At the PBE0 level, Cs2Cd2SnTe4 (C2/m, No. 12) shows a calculated smallest direct gap of 2.496 eV.